r2SCAN+rVV10 predicts that PbAl2Te4 (space group Cccm) has a volume of the conventional unit cell (Z = 4) of 903.3 Å³. DFT (PBEsol) gives rock-salt lanthanum arsenide a volume of the conventional unit cell of 227.6 Å³ and a number of atoms in the cell of 8. SevenNet-0 (machine-learned potential) predicts that O6 Ru1 Sn1 Sr2 (space group #87) has a volume of the conventional unit cell (20 atoms) of 265.5 Å³ and a volume per atom of 13.27 Å³. optB86b-vdW gives Sc6TaTe7I7 (space group R32) a volume of the conventional unit cell (hexagonal axes, 126 atoms) of 4221 Å³. DFT (r2SCAN) predicts that tetragonal Ca$_{2}$RhIr$_{3}$Sn$_{4}$ (space group No. 115) has a volume of the conventional unit cell (Z = 1) of 214.4 Å³ and a volume per atom of 21.44 Å³. PBE+D3(BJ) predicts that trigonal MoVS$_{2}$Se$_{2}$ (space group No. 156) has a volume of the conventional unit cell of 108.6 Å³, a number of formula units Z of 1 and a volume per atom of 18.10 Å³. DFT (r2SCAN) gives tetragonal Sr$_{2}$MgGa$_{4}$Al$_{3}$ (space group No. 115) a volume of the conventional unit cell (Z = 1) of 218.1 Å³ and a volume per atom of 21.81 Å³. r2SCAN+rVV10 gives cubic Co$_{3}$NiMn$_{4}$ (space group No. 229) a volume of the conventional unit cell (Z = 2) of 185.4 Å³. HSEsol predicts that tetragonal Ag$_{8}$InAl$_{7}$Te$_{16}$ (space group No. 82) has a volume of the conventional unit cell (64 atoms) of 1928 Å³. r2SCAN+U predicts that monoclinic sodium nickel oxide (space group No. 9) has a volume of the conventional unit cell (Z = 4) of 157.6 Å³. DFT (r2SCAN) gives orthorhombic Zn$_{2}$SnGeN$_{4}$ (space group No. 31) a volume of the conventional unit cell of 197.3 Å³ and a number of formula units Z of 2. MS0 gives rhombohedral PdGeF$_{6}$ (space group No. 166) (remark: doubtful: it relaxed to a cell whose proportions differ from the given one's by over 8%) a volume of the conventional unit cell (hexagonal axes) of 356.6 Å³ and a number of atoms in the cell of 24. CHGNet 0.3.0 (machine-learned potential) gives monoclinic ZnN$_{6}$ (space group No. 5) a volume of the conventional unit cell of 430.0 Å³ and a number of formula units Z of 4. DFT (PBE) predicts that B1 lead telluride has a volume of the conventional unit cell of 282.4 Å³, a number of atoms in the cell of 8 and a volume per atom of 35.30 Å³. MS0 gives rhombohedral Ga$_{5}$P$_{4}$Bi (space group No. 160) a volume of the conventional unit cell (hexagonal axes) of 670.3 Å³ and a number of formula units Z of 3. r2SCAN+rVV10 gives K4Ba7Te8 (space group C2/m) a volume of the conventional unit cell of 1891 Å³, a number of formula units Z of 2 and a volume per atom of 49.76 Å³. DFT (r2SCAN) predicts that rhombohedral CuScSeTe (space group No. 160) has a volume of the conventional unit cell (hexagonal axes, Z = 3) of 324.7 Å³. DFT (PBE) gives face-centered cubic palladium a volume of the conventional unit cell (4 atoms) of 61.22 Å³ and a volume per atom of 15.30 Å³. optB86b-vdW gives cubic lithium chloride (space group No. 216) a volume of the conventional unit cell (Z = 4) of 162.8 Å³ and a volume per atom of 20.36 Å³. DFT (r2SCAN) gives Sc6Fe5Al7 (space group P63/mcm) a volume of the conventional unit cell of 594.7 Å³, a number of atoms in the cell of 36 and a volume per atom of 16.52 Å³. PET-OMat-S (machine-learned potential) predicts that rock-salt HgTe (space group Fm-3m) has a volume of the conventional unit cell (Z = 4) of 232.5 Å³ and a volume per atom of 29.07 Å³. DFT (PBE) gives monoclinic Pt$_{4}$Zn$_{3}$Ge$_{3}$ (space group No. 10) a volume of the conventional unit cell of 170.1 Å³ and a number of atoms in the cell of 10. r2SCAN+rVV10 gives orthorhombic KNbB$_{2}$O$_{6}$ (space group No. 31) a volume of the conventional unit cell of 265.0 Å³ and a number of formula units Z of 2. MACE-MPA-0 (machine-learned potential) gives tetragonal Co$_{5}$Al$_{4}$Ge (space group No. 123) a volume of the conventional unit cell (10 atoms) of 116.2 Å³. DFT (PBE) gives rhombohedral PdCoOS (space group No. 160) a volume of the conventional unit cell (hexagonal axes, Z = 3) of 159.5 Å³ and a volume per atom of 13.29 Å³. DFT (r2SCAN) predicts that KCaSb (space group P63/mmc) has a volume of the conventional unit cell of 192.0 Å³ and a number of formula units Z of 2. DFT (PBEsol) predicts that trigonal GaAlNSb (space group No. 156) has a volume of the conventional unit cell (Z = 1) of 74.41 Å³ and a volume per atom of 18.60 Å³. DFT (PBEsol) predicts that tetragonal ordered Y$_{2}$Mg$_{0.5}$Zn$_{0.5}$ (space group No. 123) has a volume of the conventional unit cell of 159.8 Å³, a number of atoms in the cell of 6 and a volume per atom of 26.64 Å³. SCAN+rVV10 gives cubic Ti$_{3}$Pd (space group No. 223) a volume of the conventional unit cell of 126.3 Å³ and a number of formula units Z of 2. PET-OMat-S (machine-learned potential) gives tetragonal LuScV$_{2}$O$_{8}$ (space group No. 82) a volume of the conventional unit cell of 268.8 Å³ and a number of formula units Z of 2. DFT (r2SCAN) predicts that trigonal LuScGa$_{2}$O$_{6}$ (space group No. 147) has a volume of the conventional unit cell of 342.8 Å³ and a number of formula units Z of 3. r2SCAN+U predicts that KVMoF6 (space group Cm) has a volume of the conventional unit cell of 279.4 Å³ and a number of atoms in the cell of 18.